{"formula": "monoclinic Zr2Rh2BiSb", "sg": "Pm, No. 6", "xc": "r²SCAN", "formation energy relative to the convex hull [meV atom⁻¹]": 1, "E_coh [eV per atom]": 5.50, "calculated density [g/cc]": 9.32, "ΔHf (incl. SOC) [eV per atom]": -0.961}
{"formula": "monoclinic TlTaI6", "sg": "C2/c, No. 15", "xc": "r²SCAN+rVV10", "formation energy relative to the convex hull [meV atom⁻¹]": 0.0, "E_coh [eV per atom]": 3.00, "calculated density [g/cc]": 6.07, "ΔHf (incl. SOC) [eV per atom]": -0.549}
{"formula": "Cs2PuB2O7", "sg": "C2/c", "xc": "r²SCAN+U", "formation energy relative to the convex hull [meV atom⁻¹]": 0.0, "calculated density [g/cc]": 5.13}
{"formula": "KHBr", "sg": "C2/m", "xc": "r²SCAN+rVV10", "formation energy relative to the convex hull [meV atom⁻¹]": 45, "E_coh [eV per atom]": 2.86, "calculated density [g/cc]": 2.33}
{"formula": "Ba2LaFe3O9", "sg": "P-3m1", "xc": "r²SCAN+U", "formation energy relative to the convex hull [meV atom⁻¹]": 19, "calculated density [g/cc]": 6.56}
{"formula": "monoclinic BaCr(PO4)2", "sg": "C2/m, No. 12", "xc": "r²SCAN+U", "formation energy relative to the convex hull [meV atom⁻¹]": 7, "calculated density [g/cc]": 3.97}
{"formula": "monoclinic KBiSnS3", "sg": "P2_1/m, No. 11", "xc": "r²SCAN+rVV10", "formation energy relative to the convex hull [meV atom⁻¹]": 43, "E_coh [eV per atom]": 3.46, "calculated density [g/cc]": 4.58, "ΔHf (incl. SOC) [eV per atom]": -0.704}
{"formula": "monoclinic Sr2CaUP4", "sg": "P2/m, No. 10", "xc": "r²SCAN+rVV10", "formation energy relative to the convex hull [meV atom⁻¹]": 86, "E_coh [eV per atom]": 4.51, "calculated density [g/cc]": 4.70, "ΔHf (incl. SOC) [eV per atom]": -1.249}
{"formula": "CdCl2-type nickel chloride", "sg": "R-3m, No. 166", "xc": "r²SCAN+U+rVV10", "formation energy relative to the convex hull [meV atom⁻¹]": 0.0, "calculated density [g/cc]": 3.60, "experimental value": "density = 3.55 g/cm³"}
{"formula": "CaReO4Cl·2H2O", "sg": "Cmcm", "xc": "r²SCAN", "formation energy relative to the convex hull [meV atom⁻¹]": 0.0, "E_coh [eV per atom]": 4.62, "calculated density [g/cc]": 3.62, "ΔHf (incl. SOC) [eV per atom]": -1.740}
{"formula": "GeBr2F10", "sg": "P21/c", "xc": "r²SCAN+rVV10", "formation energy relative to the convex hull [meV atom⁻¹]": 0.0, "E_coh [eV per atom]": 2.84, "calculated density [g/cc]": 3.80, "experimental value": "GeBr2F10 (monoclinic): density = 3.46 g/cm³ (single crystal, X-ray density, single-crystal X-ray diffraction)"}
{"formula": "monoclinic RbInSb", "sg": "C2/m, No. 12", "xc": "r²SCAN+rVV10", "formation energy relative to the convex hull [meV atom⁻¹]": 0.0, "E_coh [eV per atom]": 2.60, "calculated density [g/cc]": 5.10, "ΔHf (incl. SOC) [eV per atom]": -0.511}
{"formula": "orthorhombic MnVO4", "sg": "Imma, No. 74", "xc": "r²SCAN+U", "formation energy relative to the convex hull [meV atom⁻¹]": 5, "calculated density [g/cc]": 4.46}
{"formula": "monoclinic Ag2CdSiSe2S2", "sg": "C2, No. 5", "xc": "r²SCAN", "formation energy relative to the convex hull [meV atom⁻¹]": 33, "E_coh [eV per atom]": 3.30, "calculated density [g/cc]": 5.03}
{"formula": "YInCl4", "sg": "C2/c", "xc": "r²SCAN+rVV10", "formation energy relative to the convex hull [meV atom⁻¹]": 25, "E_coh [eV per atom]": 4.17, "calculated density [g/cc]": 3.30}
{"formula": "Au4PbP10", "sg": "R3m", "xc": "r²SCAN", "formation energy relative to the convex hull [meV atom⁻¹]": 0.0, "E_coh [eV per atom]": 3.50, "calculated density [g/cc]": 7.01, "ΔHf (incl. SOC) [eV per atom]": -0.143}
{"formula": "orthorhombic TlCuZrF7", "sg": "Cmcm, No. 63", "xc": "r²SCAN", "formation energy relative to the convex hull [meV atom⁻¹]": 34, "E_coh [eV per atom]": 4.74, "calculated density [g/cc]": 5.54, "ΔHf (incl. SOC) [eV per atom]": -2.941}
{"formula": "monoclinic RbYGeSe3", "sg": "P2_1/m, No. 11", "xc": "r²SCAN+rVV10", "formation energy relative to the convex hull [meV atom⁻¹]": 27, "E_coh [eV per atom]": 4.32, "calculated density [g/cc]": 4.39}
{"formula": "tetragonal ZnMn2F6", "sg": "P4_2/mnm, No. 136", "xc": "r²SCAN+U", "formation energy relative to the convex hull [meV atom⁻¹]": 3, "calculated density [g/cc]": 4.23}
{"formula": "C9H9NO3S", "sg": "P-1", "xc": "r²SCAN+rVV10", "formation energy relative to the convex hull [meV atom⁻¹]": 250, "E_coh [eV per atom]": 4.89, "calculated density [g/cc]": 1.62}
{"formula": "tetragonal Li2CaHfF8", "sg": "I-4, No. 82", "xc": "r²SCAN", "formation energy relative to the convex hull [meV atom⁻¹]": 0.0, "E_coh [eV per atom]": 5.41, "calculated density [g/cc]": 4.70, "ΔHf (incl. SOC) [eV per atom]": -3.860}
{"formula": "C10H11Cl4CuN3", "sg": "P-1", "xc": "r²SCAN+rVV10", "formation energy relative to the convex hull [meV atom⁻¹]": 213, "E_coh [eV per atom]": 4.61, "calculated density [g/cc]": 1.88}
{"formula": "Tl2PbI4", "sg": "C2/m", "xc": "r²SCAN+rVV10", "formation energy relative to the convex hull [meV atom⁻¹]": 22, "E_coh [eV per atom]": 2.66, "calculated density [g/cc]": 6.52, "ΔHf (incl. SOC) [eV per atom]": -0.626}
{"formula": "trigonal CsCdUI6", "sg": "P312, No. 149", "xc": "r²SCAN+U", "formation energy relative to the convex hull [meV atom⁻¹]": 31, "calculated density [g/cc]": 4.36}